Calculated properties

formula & space group & functional & remark & magnetic moment per formula unit [μB] \\
\hline
Y5Ni2Bi & I4/mcm & r2SCAN & - & 0.00 \\
triclinic InGa$_2$Se$_2$S & #1 & r²SCAN+rVV10 & - & 0.00 \\
tetragonal OsTa$_2$S$_2$ & #139 & r²SCAN+rVV10 & - & 0.00 \\
orthorhombic Si$_3$As$_2$Se$_3$ & #36 & r²SCAN+rVV10 & - & 0.00 \\
tetragonal NbNiSi$_2$ & #129 & r2SCAN & other calculations of this phase find no net moment & 0.56 \\
tetragonal EuIrGeH & #129 & r2SCAN & - & 6.78 \\
rhombohedral Sb$_2$TeCl & #166 & r²SCAN+rVV10 & - & 0.00 \\
cubic Tl$_3$VSe$_4$ & #217 & r²SCAN+rVV10 & - & 0.00 \\
MnAl2Te4 & Fmm2 & AM05+U & - & 0.00 \\
triclinic MgGa$_2$VO$_6$ & #1 & r²SCAN+U & - & 1.0 \\
hexagonal LuHfTaO$_3$ & #174 & r2SCAN & - & 0.00 \\
rhombohedral CsKSi$_2$H$_6$ & #166 & r2SCAN & - & 0.00 \\
tetragonal Ti$_2$MnAu$_2$CoAl$_2$ & #115 & r2SCAN & doubtful; another spin order may be lower & 1.91 \\
1T-titanium ditelluride & - & vdW-DF3-opt2 & - & 0.00 \\
cubic Li$_2$Rh & #225 & r2SCAN & - & 0.00 \\
trigonal CrTiAs$_2$ & #164 & r²SCAN+rVV10 & - & 0.00 \\
monoclinic GdSiO & #12 & r2SCAN & - & 0.00 \\
tetragonal Ca$_2$ScMn$_6$Si$_6$ & #139 & r2SCAN & - & 0.00 \\
monoclinic manganese dioxide (MnO$_2$) & #10 & r²SCAN+U & - & 1.5 \\
tetragonal BaCo$_2$Sn$_2$ & #139 & LDA+SOC & another spin order may be lower & 0.69 \\
monoclinic Sr$_2$GdMoO$_6$ & #14 & r²SCAN+U & the magnetic order is undecided & 6.0 \\
inverse spinel magnesium orthostannate & #74 & HSE06 & - & 0.00 \\
β-sodium metavanadate & - & r2SCAN & - & 0.00 \\
monoclinic Ag$_2$GeS$_3$ & #9 & HSE06 & - & 0.00 \\